Computed values

Task: estimate the mBJ result for Ba3Bi2O8 in R-3m.
Answer: calculated difference between the lowest direct gap and the fundamental band gap in mBJ 0.00 eV